Calculated properties

crystal	space group	method	result
Pa2TlO6	P-3m1	r2SCAN+rVV10	volume of the unit cell 257.2 Å³; number of formula units Z 2
Ga3AlN4	P-43m	PET-MAD-S 1.6 (machine-learned potential)	cell volume V 89.08 Å³; number of formula units Z 1
Ga8C	C2/m	r²SCAN	unit cell volume 1324 Å³; number of formula units Z 8; volume per atom 18.39 Å³
CuPCl	R-3m	r2SCAN+rVV10	unit-cell volume (hexagonal axes) 333.9 Å³; number of formula units Z 6
willemite-II silicon nitride	-	SevenNet-0 (machine-learned potential)	cell volume V 272.5 Å³; number of atoms in the cell 28
Ti2Au	I4/mmm	r²SCAN	volume of the conventional unit cell 101.9 Å³; number of formula units Z 2
SrC2N2Se2	C2/c	SevenNet-l3i5 (machine-learned potential)	volume of the unit cell 629.1 Å³; number of formula units Z 4
indium(III) sulfide (In2S3)	R-3c	PET-MAD-S 1.6 (machine-learned potential)	volume of the unit cell (hexagonal axes) 667.4 Å³; number of atoms in the cell 30; volume per atom 22.25 Å³
MgLiAs	P4/nmm	r2SCAN+rVV10	unit cell volume 118.5 Å³; number of atoms in the cell 6
V5Fe	Cmmm	r²SCAN	conventional cell volume 151.7 Å³; number of formula units Z 2
NiIrSi4	R-3m	r²SCAN	conventional cell volume (hexagonal axes) 255.3 Å³; number of atoms in the cell 18; volume per atom 14.19 Å³
triclinic CuWO4	P-1	r²SCAN	cell volume (12 atoms) 133.6 Å³; volume per atom 11.13 Å³
Ni2CaSi2	I4/mmm	GGA-PBEsol	cell volume V 149.3 Å³; number of atoms in the cell 10; volume per atom 14.93 Å³
L12 TiAl3	Pm-3m	EAM (force field)	unit-cell volume 66.45 Å³; number of atoms in the cell 4
SnNi6Te2	I4mm	r²SCAN	unit cell volume 272.2 Å³; number of atoms in the cell 18
Li2CaSi	Pm-3m	GGA-PBE	unit cell volume 322.8 Å³; number of atoms in the cell 16; volume per atom 20.18 Å³